PBEsol run on ordered Ga0.8Al0.2P (space group I-4m2, #119) finished: unit cell volume = 403.2 Å³, number of atoms in the cell = 20
r²SCAN run on ordered Cd0.5Zn0.5PbSb2 (space group I-4, #82) finished: unit cell volume = 556.5 Å³, number of atoms in the cell = 16, volume per atom = 34.78 Å³
r²SCAN run on Al3Ni2 (space group Immm, #71) finished: unit cell volume (Z = 2) = 130.1 Å³, volume per atom = 13.01 Å³
r²SCAN+rVV10 run on NbS2 (space group P63/mmc, #194) finished: unit cell volume = 232.3 Å³, number of atoms in the cell = 12
r²SCAN run on Li3Mn2GeP (space group P4mm, #99) finished: unit cell volume (Z = 1) = 107.0 Å³
r²SCAN run on CuAu7 (space group C2/m, #12) finished: unit cell volume = 273.0 Å³, number of formula units Z = 2
r²SCAN run on Mg2HgS2Se (space group Cm, #8) finished: unit cell volume (12 atoms) = 298.2 Å³, volume per atom = 24.85 Å³
r²SCAN0 run on ordered Ca3Si0.5Ge0.5O (space group Imm2, #44) finished: unit cell volume = 414.2 Å³, number of atoms in the cell = 20, volume per atom = 20.71 Å³
r²SCAN+rVV10 run on Ag3InGa8Se14 (space group Cm, #8) finished: unit cell volume = 1301 Å³, number of atoms in the cell = 52, volume per atom = 25.02 Å³
r²SCAN run on La2PdScO6 (space group C2/m, #12) finished: unit cell volume (20 atoms) = 265.4 Å³
r²SCAN run on CaZrMn4Si4 (space group P4/mmm) finished: unit cell volume = 152.9 Å³, number of atoms in the cell = 10
r²SCAN run on ZrGeF6 (space group Fm-3m) finished: unit cell volume (32 atoms) = 615.0 Å³